DFT results

NiCu in Pm-3m by PBE => cell volume (Z = 1) 22.85 Å³, volume per atom 11.43 Å³
AuBr2 in C2/m by r²SCAN+rVV10 => unit-cell volume (6 atoms) 170.8 Å³, volume per atom 28.47 Å³
PdAgGa2 in P21/m by r2SCAN => unit cell volume 132.6 Å³, number of formula units Z 2, volume per atom 16.58 Å³
LiS2 in P21/c by r2SCAN => conventional cell volume (24 atoms) 448.6 Å³